First-principles data

SnAg₂SrSe₄ [No. 23] / HSE06 + spin-orbit coupling / intrinsic Seebeck coefficient along the c axis at 300 K: -420 μV/K / intrinsic Seebeck coefficient along the c axis at 600 K: -229 μV/K / intrinsic Seebeck coefficient along the c axis at 900 K: -156 μV/K
AgBiSCl2 [Cmcm] / HSE06 + spin-orbit coupling / intrinsic thermopower at 900 K: -297 μV/K
BaCaMgBi2 [Cmc21] / HSE06 + spin-orbit coupling / Seebeck coefficient Sa of the undoped material at 300 K: -247 μV/K / Seebeck coefficient Sa of the undoped material at 600 K: -197 μV/K / Seebeck coefficient Sa of the undoped material at 900 K: -170 μV/K / intrinsic Sbb(600 K): 77 μV/K / intrinsic Sbb(900 K): 75 μV/K
Sr2Ca2BiSbO [I4mm] / r2SCAN + spin-orbit coupling (remark: The undoped crystal's own electrons and holes change the coefficient by 10 μV/K or more up to 10¹⁸ per cm³ at 900 K, and the second set's often at heavier doping and lower temperature too. Those values hang on the gap, and on giving electrons and holes the same relaxation time. r2SCAN usually makes a gap too narrow. HSE06 gives these bands a gap of 0.90 eV) / intrinsic thermopower at 600 K: -99 μV/K / intrinsic thermopower at 900 K: -76 μV/K
Ca₃Si₂P₄ [No. 14] / r2SCAN + spin-orbit coupling (remark: The undoped crystal's own electrons and holes change the coefficient by 10 μV/K or more up to 10¹⁸ per cm³ at 900 K, and the second set's often at heavier doping and lower temperature too. Those values hang on the gap, and on giving electrons and holes the same relaxation time. r2SCAN usually makes a gap too narrow. HSE06 gives these bands a gap of 1.52 eV) / intrinsic thermopower at 600 K: -238 μV/K / intrinsic thermopower at 900 K: -240 μV/K
CdHgS₂ [No. 31] / r2SCAN + spin-orbit coupling (remark: The undoped crystal's own electrons and holes change the coefficient by 10 μV/K or more up to 10¹⁸ per cm³ at 600 K and up to 10¹⁹ at 900 K, and the second set's often at heavier doping and lower temperature too. Those values, of which some even have their sign reversed, hang on the gap, and on giving electrons and holes the same relaxation time. r2SCAN usually makes a gap too narrow. HSE06 gives these bands a gap of 1.25 eV) / intrinsic thermopower at 600 K: -440 μV/K / intrinsic thermopower at 900 K: -289 μV/K
RbAuI3 [C2/m] / r2SCAN + spin-orbit coupling (remark: The undoped crystal's own electrons and holes change the coefficient by 10 μV/K or more up to 10¹⁹ per cm³ at 600 K and up to 10²⁰ at 900 K, and the second set's often at heavier doping and lower temperature too. Those values, of which some even have their sign reversed, hang on the gap, and on giving electrons and holes the same relaxation time. r2SCAN usually makes a gap too narrow. HSE06 gives these bands a gap of 0.79 eV) / intrinsic thermopower at 300 K: -295 μV/K / intrinsic thermopower at 600 K: -230 μV/K / intrinsic thermopower at 900 K: -198 μV/K
HgGa4As4Se [R3m] / HSE06 + spin-orbit coupling / Seebeck coefficient Sa of the undoped material at 600 K: -548 μV/K / Seebeck coefficient Sa of the undoped material at 900 K: -380 μV/K / intrinsic Seebeck coefficient along the c axis at 600 K: -758 μV/K / intrinsic Seebeck coefficient along the c axis at 900 K: -524 μV/K
AsTeSe₃ [No. 11] / HSE06 + spin-orbit coupling / intrinsic thermopower at 300 K: 2 μV/K / intrinsic thermopower at 600 K: 4 μV/K / intrinsic thermopower at 900 K: 5 μV/K
BiInS2 [C2/m] / HSE06 + spin-orbit coupling / intrinsic Seebeck coefficient along the direction of highest electrical conductivity at 300 K: 36 μV/K / intrinsic Seebeck coefficient along the direction of highest electrical conductivity at 600 K: 68 μV/K / intrinsic Seebeck coefficient along the direction of highest electrical conductivity at 900 K: 80 μV/K / undoped Seebeck coefficient along the second-best conducting direction at 300 K: -31 μV/K / undoped Seebeck coefficient along the second-best conducting direction at 600 K: -59 μV/K / undoped Seebeck coefficient along the second-best conducting direction at 900 K: -84 μV/K
ZrCuAgTe₃ [No. 12] / r2SCAN + spin-orbit coupling (remark: The undoped crystal's own electrons and holes change the coefficient by 10 μV/K or more up to 10¹⁸ per cm³ at 300 K, up to 10¹⁹ at 600 K and up to 10²⁰ at 900 K, and the second set's often at heavier doping and lower temperature too. Those values hang on the gap, and on giving electrons and holes the same relaxation time. r2SCAN usually makes a gap too narrow. HSE06 gives these bands a gap of 0.54 eV) / intrinsic Seebeck coefficient along the direction of highest electrical conductivity at 300 K: 38 μV/K / intrinsic Seebeck coefficient along the direction of highest electrical conductivity at 600 K: -18 μV/K / intrinsic Seebeck coefficient along the direction of highest electrical conductivity at 900 K: -22 μV/K / undoped Seebeck coefficient along the second-best conducting direction at 300 K: 200 μV/K / undoped Seebeck coefficient along the second-best conducting direction at 600 K: 97 μV/K / undoped Seebeck coefficient along the second-best conducting direction at 900 K: 82 μV/K
CuHoGe [No. 194] / r2SCAN + spin-orbit coupling (remark: The undoped crystal's own electrons and holes change the coefficient by 10 μV/K or more up to 10²¹ per cm³ at 300 K, up to 10²¹ at 600 K and up to 10²¹ at 900 K, and the second set's often at heavier doping and lower temperature too. Those values, of which some even have their sign reversed, hang on the overlap, and on giving electrons and holes the same relaxation time. r2SCAN can close a real gap. In the DFT code and without spin-orbit coupling, HSE06 gives these bands no gap) / Seebeck coefficient Sa of the undoped material at 300 K: -15 μV/K / Seebeck coefficient Sa of the undoped material at 600 K: -26 μV/K / Seebeck coefficient Sa of the undoped material at 900 K: -31 μV/K / intrinsic Seebeck coefficient along the c axis at 300 K: -5 μV/K / intrinsic Seebeck coefficient along the c axis at 600 K: -22 μV/K / intrinsic Seebeck coefficient along the c axis at 900 K: -41 μV/K
PbCa₃H₂ [No. 63] / r2SCAN + spin-orbit coupling (remark: The undoped crystal's own electrons and holes change the coefficient by 10 μV/K or more up to 10¹⁸ per cm³ at 300 K, up to 10¹⁹ at 600 K and up to 10²⁰ at 900 K, and the second set's often at heavier doping and lower temperature too. Those values, of which some even have their sign reversed, hang on the gap, and on giving electrons and holes the same relaxation time. r2SCAN usually makes a gap too narrow. HSE06 gives these bands a gap of 0.26 eV) / Seebeck coefficient Sa of the undoped material at 300 K: 270 μV/K / Seebeck coefficient Sa of the undoped material at 600 K: 160 μV/K / Seebeck coefficient Sa of the undoped material at 900 K: 76 μV/K / intrinsic Sbb(300 K): -169 μV/K / intrinsic Sbb(600 K): -136 μV/K / intrinsic Sbb(900 K): -124 μV/K
NiNbTe₅ [No. 63] / HSE06 + spin-orbit coupling / intrinsic Seebeck coefficient along the c axis at 300 K: -8 μV/K / intrinsic Seebeck coefficient along the c axis at 600 K: -16 μV/K / intrinsic Seebeck coefficient along the c axis at 900 K: -26 μV/K
Bi₂Mg₂Ca [No. 164] / r2SCAN + spin-orbit coupling (remark: The undoped crystal's own electrons and holes change the coefficient by 10 μV/K or more up to 10¹⁸ per cm³ at 600 K and up to 10¹⁹ at 900 K, and the second set's often at heavier doping and lower temperature too. Those values hang on the gap, and on giving electrons and holes the same relaxation time. r2SCAN usually makes a gap too narrow. HSE06 gives these bands a gap of 0.51 eV) / intrinsic thermopower at 300 K: 80 μV/K / intrinsic thermopower at 600 K: -44 μV/K / intrinsic thermopower at 900 K: -62 μV/K
In₃AgSb₂Te₂ [No. 115] / r2SCAN + spin-orbit coupling (remark: The undoped crystal's own electrons and holes change the coefficient by 10 μV/K or more up to 10¹⁹ per cm³ at 300 K, up to 10¹⁹ at 600 K and up to 10²⁰ at 900 K, and the second set's often at heavier doping and lower temperature too. Those values, of which some even have their sign reversed, hang on the gap, and on giving electrons and holes the same relaxation time. r2SCAN usually makes a gap too narrow. HSE06 gives these bands a gap of 0.27 eV) / Seebeck coefficient Sa of the undoped material at 600 K: -69 μV/K / Seebeck coefficient Sa of the undoped material at 900 K: -83 μV/K / intrinsic Seebeck coefficient along the c axis at 300 K: -68 μV/K / intrinsic Seebeck coefficient along the c axis at 600 K: -77 μV/K / intrinsic Seebeck coefficient along the c axis at 900 K: -101 μV/K
Al₂GeTe₄ [No. 82] / HSE06 + spin-orbit coupling / intrinsic thermopower at 600 K: 118 μV/K / intrinsic thermopower at 900 K: 76 μV/K
MgBe2P2 [P-3m1] / HSE06 + spin-orbit coupling / Seebeck coefficient Sa of the undoped material at 900 K: -84 μV/K / intrinsic Seebeck coefficient along the c axis at 600 K: -835 μV/K / intrinsic Seebeck coefficient along the c axis at 900 K: -592 μV/K
covellite copper(II) sulfide / r2SCAN + spin-orbit coupling (remark: The undoped crystal's own electrons and holes change the coefficient by 10 μV/K or more up to 10²¹ per cm³ at 300 K, up to 10²¹ at 600 K and up to 10²¹ at 900 K, and the second set's often at heavier doping and lower temperature too. Those values hang on the overlap, and on giving electrons and holes the same relaxation time. r2SCAN can close a real gap. HSE06 gives these bands no gap) / intrinsic thermopower at 300 K: 8 μV/K / intrinsic thermopower at 600 K: 16 μV/K / intrinsic thermopower at 900 K: 24 μV/K
Ge₄Te₃S [No. 13] / r2SCAN + spin-orbit coupling (remark: The undoped crystal's own electrons and holes change the coefficient by 10 μV/K or more up to 10¹⁸ per cm³ at 600 K and up to 10¹⁹ at 900 K, and the second set's often at heavier doping and lower temperature too. Those values hang on the gap, and on giving electrons and holes the same relaxation time. r2SCAN usually makes a gap too narrow. HSE06 gives these bands a gap of 0.65 eV) / intrinsic Seebeck coefficient along the direction of highest electrical conductivity at 300 K: 20 μV/K / intrinsic Seebeck coefficient along the direction of highest electrical conductivity at 600 K: 24 μV/K / intrinsic Seebeck coefficient along the direction of highest electrical conductivity at 900 K: 23 μV/K / undoped Seebeck coefficient along the second-best conducting direction at 300 K: 346 μV/K / undoped Seebeck coefficient along the second-best conducting direction at 600 K: 218 μV/K / undoped Seebeck coefficient along the second-best conducting direction at 900 K: 176 μV/K
LaSiP₃ [No. 14] / HSE06 + spin-orbit coupling / undoped Seebeck coefficient along the second-best conducting direction at 900 K: -390 μV/K / Seebeck coefficient S of the undoped material at 900 K along the principal axis of lowest conductivity: -560 μV/K
2H-tungsten disulfide [No. 194] / HSE06 + spin-orbit coupling / intrinsic thermopower at 900 K: -96 μV/K
SnS [Cmc21] / r2SCAN + spin-orbit coupling / Seebeck coefficient Sa of the undoped material at 600 K: 234 μV/K / Seebeck coefficient Sa of the undoped material at 900 K: 61 μV/K / intrinsic Sbb(600 K): -780 μV/K / intrinsic Sbb(900 K): -579 μV/K / intrinsic Seebeck coefficient along the c axis at 600 K: 601 μV/K / intrinsic Seebeck coefficient along the c axis at 900 K: 298 μV/K
HgAg₂GeTe₃Se [No. 8] / HSE06 + spin-orbit coupling / intrinsic Seebeck coefficient along the direction of highest electrical conductivity at 300 K: -207 μV/K / intrinsic Seebeck coefficient along the direction of highest electrical conductivity at 600 K: -172 μV/K / intrinsic Seebeck coefficient along the direction of highest electrical conductivity at 900 K: -151 μV/K / undoped Seebeck coefficient along the second-best conducting direction at 300 K: -239 μV/K / undoped Seebeck coefficient along the second-best conducting direction at 600 K: -174 μV/K / undoped Seebeck coefficient along the second-best conducting direction at 900 K: -140 μV/K